Simulation summary

DFT-r2SCAN predicts that RuAlF6 [R-3] has a depth of the other spin channel's band edge below the valence band maximum of 0.41 eV and an E_CBM(opposite spin) − E_CBM of 1.32 eV.

DFT-r2SCAN predicts that VCr3MgS8 [R3m] has a net spin moment of 0.7 μB per atom.

DFT-HSE06 gives a (11-20)-oriented surface of La2AsTe [R-3m] (11.0 Å thin film) a theoretical VBM–CBM gap of 0.0 eV.

r2SCAN shifted to the HSE06 gap predicts that KGd(SO4)2·H2O [P21/c] has a nb(589 nm) of 1.56, a RI at 589 nm (almost normal to the bc plane) of 1.57 and a refractive index at 589 nm at 10° to the c axis of 1.58. In experiments on it, the refractive index is 1.576 (single crystal, at 591 nm, middle principal value, 298 K).

DFT-r2SCAN gives PtCoSi4 [R-3m] a shear modulus of elasticity of 53.8 GPa, an E of 147 GPa, a ν of 0.36, a crystal density of 7.18 g/cm³, a bulk modulus under hydrostatic loading of 179 GPa and a universal anisotropy index A^U of 1.1.

DFT-r2SCAN predicts that a (14-50)-oriented surface of IrY3O6 [R-3] (terminated by YO2 over YIrO2, from the bulk band edges) has a VBM depth below vacuum of 3.6 eV.

DFT-r2SCAN gives NiPtTi2Si2 [R3m] a reciprocal of the direction-averaged inverse hole effective mass of 1.108 m₀ and a median photon energy hν for optical transitions of 2.972 eV.

DFT-r2SCAN gives Ba2LaPt4Sn3 [P-4m2] a DOS at EF with SOC of 0.50 per eV per atom.

r2SCAN + SOC predicts that elpasolite CLYB has a valence-band spin-splitting energy of 0.00 meV, a valence-band spin-splitting coefficient α of 0.00 eV Å, a conduction-band split-off energy of 0.060 eV, a CB spin splitting of 0.00 meV and a spin-splitting coefficient αCB of 0.00 eV Å.

r2SCAN + SOC gives YBaSe2F [P4/mmm] an undoped electrical conductivity over relaxation time at 900 K of 2.3e-05 ×10¹⁸ per Ω m s.

r2SCAN+rVV10 predicts that CsAsSe2 [Pbca] has an E_above_hull of 7 meV atom⁻¹, an E_coh of 3.07 eV atom⁻¹ and a crystal density of 4.47 g/cm³.

DFT-r2SCAN predicts that In5PtPdSr [Imm2] has a density of states at the Fermi level of 0.28 per eV per atom.